{"compound": "BiGe2Sb3Se8", "space_group": "R3m", "method": "rev-vdW-DF2", "cell volume V (hexagonal axes, 42 atoms) [Å³]": 1103}
{"compound": "ordered Sn0.5Ge0.5O", "space_group": "P4/nmm", "method": "vdW-DF-C09", "cell volume V [Å³]": 126.7, "number of atoms in the cell": 8}
{"compound": "CNVW", "space_group": "Pmm2", "method": "SevenNet-l3i5 (machine-learned potential)", "cell volume V [Å³]": 38.81, "number of atoms in the cell": 4}
{"compound": "CoFe7", "space_group": "Fm-3m", "method": "SevenNet-l3i5 (machine-learned potential)", "cell volume V (32 atoms) [Å³]": 371.2}
{"compound": "AgAl2La2Si", "space_group": "C2/m", "method": "DFT-r2SCAN", "cell volume V (Z = 2) [Å³]": 259.9}
{"compound": "AuHf4Zn", "space_group": "C2/m", "method": "PET-OMat-S (machine-learned potential)", "cell volume V [Å³]": 242.4, "number of formula units Z": 2, "volume per atom [Å³]": 20.20}
{"compound": "Au4SbSi3", "space_group": "I4/mmm", "method": "PET-OMat-S (machine-learned potential)", "cell volume V (Z = 2) [Å³]": 314.1, "volume per atom [Å³]": 19.63}
{"compound": "K2Mo3O10", "space_group": "C2/c", "method": "DFT-r2SCAN", "cell volume V (Z = 4) [Å³]": 977.4}
{"compound": "ordered Na0.5Li0.5Ta0.5Nb0.5O3", "space_group": "R3", "method": "DFT (LDA)", "cell volume V (hexagonal axes, 30 atoms) [Å³]": 328.7}
{"compound": "NbP2Ta", "space_group": "Pc", "method": "SevenNet-l3i5 (machine-learned potential)", "cell volume V [Å³]": 128.3, "number of formula units Z": 2}
{"compound": "defect chalcopyrite In2Te4Zn", "method": "DFT-PBEsol", "cell volume V [Å³]": 458.7, "number of formula units Z": 2, "volume per atom [Å³]": 32.76}
{"compound": "AlCV2", "space_group": "R3m", "method": "rVV10", "cell volume V (hexagonal axes, Z = 3) [Å³]": 145.5, "volume per atom [Å³]": 12.13}
{"compound": "BCl3F4Sn2", "space_group": "P31m", "method": "r2SCAN+rVV10", "cell volume V (10 atoms) [Å³]": 186.2}
{"compound": "NaFe2As2", "space_group": "I4/mmm", "method": "DFT-r2SCAN", "cell volume V [Å³]": 193.9, "number of formula units Z": 2}
{"compound": "IrS2", "space_group": "Pnma", "method": "PBE0", "cell volume V [Å³]": 396.5, "number of atoms in the cell": 24}
{"compound": "GaGe4Mn4Zn3", "space_group": "Amm2", "method": "DFT-r2SCAN", "cell volume V (24 atoms) [Å³]": 357.2}
{"compound": "BiSb3Se3Te3", "space_group": "R3m", "method": "rev-vdW-DF2", "cell volume V (hexagonal axes) [Å³]": 933.6, "number of atoms in the cell": 30}
{"compound": "F6HfRa", "space_group": "Fm-3m", "method": "DFT-PBEsol", "cell volume V [Å³]": 808.0, "number of atoms in the cell": 32}
{"compound": "BiSc", "space_group": "Pm-3m", "method": "SCAN", "cell volume V (2 atoms) [Å³]": 50.21}
{"compound": "In2Ga2Te3Se3", "space_group": "Cm", "method": "PET-OMat-S+D3(BJ) (machine-learned potential)", "cell volume V [Å³]": 569.1, "number of atoms in the cell": 20, "volume per atom [Å³]": 28.46}
{"compound": "α-Li2O", "method": "DFT (LDA)", "cell volume V [Å³]": 93.94, "number of formula units Z": 4}
{"compound": "Mg3MoN4", "space_group": "Pmn21", "method": "HISS+SOC", "cell volume V [Å³]": 201.6, "number of formula units Z": 2}
{"compound": "Hf2TiSe4Te2", "space_group": "Cm", "method": "rVV10", "cell volume V [Å³]": 481.8, "number of atoms in the cell": 18}
{"compound": "EuGe2O7Y", "space_group": "C2", "method": "DFT-r2SCAN", "cell volume V [Å³]": 316.4, "number of atoms in the cell": 22}
{"compound": "As3Ga4InP2", "space_group": "I-4m2", "method": "DFT-HSE06", "cell volume V [Å³]": 458.8, "number of formula units Z": 2, "volume per atom [Å³]": 22.94}
{"compound": "GeO2", "space_group": "I41/amd", "method": "SevenNet-l3i5 (machine-learned potential)", "cell volume V (Z = 4) [Å³]": 130.4}
{"compound": "Bi3ClO4", "space_group": "C2/c", "method": "vdW-DF-cx", "cell volume V (32 atoms) [Å³]": 551.7, "volume per atom [Å³]": 17.24}
{"compound": "NbWO4", "space_group": "P-1", "method": "DFT-r2SCAN", "cell volume V [Å³]": 137.3, "number of atoms in the cell": 12, "volume per atom [Å³]": 11.44}
{"compound": "C3Hf2Nb", "space_group": "P-3m1", "method": "DFT-r2SCAN", "cell volume V [Å³]": 144.6, "number of formula units Z": 2}
{"compound": "ordered BeSiP0.5As1.5", "space_group": "C2", "method": "DFT-r2SCAN", "cell volume V [Å³]": 293.5, "number of atoms in the cell": 16}
{"compound": "As8CoFeMn2", "space_group": "C2/m", "method": "MACE-MPA-0 (machine-learned potential)", "cell volume V [Å³]": 376.3, "number of atoms in the cell": 24}
{"compound": "CuPtZr4", "space_group": "Cmmm", "method": "DFT-HSE06", "cell volume V [Å³]": 237.0, "number of formula units Z": 2, "volume per atom [Å³]": 19.75}